Computed values

## GaSe in C2/m
r2SCAN, of the electrons alone results
birefringence: 0.455
refractive index: 2.570
measured: GaSe (P-6m2): size of the birefringence = 0.34; GaSe (phase not stated): refractive index = 2.94 (at 589 nm)

## SbTeI in Pnma
r2SCAN, of the electrons alone, at long wavelengths results
birefringence: 0.813
refractive index: 3.350

## KZrSnF₇ in Cmcm
r2SCAN, of the electrons alone, at long wavelengths results
birefringence: 0.048
refractive index: 1.560

## AlMoO₄ in C2/m
r2SCAN, of the electrons alone results
birefringence: 0.679
refractive index: 2.456

## KNbB2O6 in Cc
r2SCAN, of the electrons alone, at long wavelengths results
birefringence: 0.092
refractive index: 1.806

## Nb₂TeO₇ in P2₁/c
r2SCAN, of the electrons alone, at long wavelengths results
birefringence: 0.157
refractive index: 2.342

## KNaAl₂Se₄ in P4/mcc
r2SCAN, of the electrons alone, at long wavelengths results
birefringence: 0.190
refractive index: 2.189

## ThTi₂O₆ in P3̄1m
HSE06, of the electrons alone, at long wavelengths results
birefringence: 0.134
refractive index: 2.170

## BaP₃ in C2/m
r2SCAN, of the electrons alone, at long wavelengths results
birefringence: 0.315
refractive index: 2.976

## NaPF₆ in P6₃22
r2SCAN, of the electrons alone, at long wavelengths results
birefringence: 0.009
refractive index: 1.273

## LiBaP in P6₃/mmc
r2SCAN, of the electrons alone, at long wavelengths results
birefringence: 0.216
refractive index: 2.732

## LiCuO₂ in P2₁/c
r2SCAN, of the electrons alone, at long wavelengths results
birefringence: 0.901
refractive index: 3.286

## ScICl₄ in C2/m
r2SCAN, of the electrons alone, at long wavelengths results
birefringence: 0.511
refractive index: 1.954

## KNa2PO4 in I-42m
r2SCAN, of the electrons alone, at long wavelengths results
birefringence: 0.012
refractive index: 1.520

## KTlTe₂ in P6₃/mmc
r2SCAN, of the electrons alone results
birefringence: 0.059
refractive index: 2.534

## KHgScSe3 in Cmcm
r2SCAN, of the electrons alone, at long wavelengths results
birefringence: 0.674
refractive index: 2.574

## Zr₂O₃(CNO)₂ in P1̄
r2SCAN, of the electrons alone, at long wavelengths results
birefringence: 0.305
refractive index: 1.855

## TlAsF₄ in P2₁/m
HSE06, of the electrons alone, at long wavelengths results
birefringence: 0.080
refractive index: 1.514

## TaO₂(ClO₂) in P2₁/m
r2SCAN, of the electrons alone, at long wavelengths results
birefringence: 0.553
refractive index: 2.035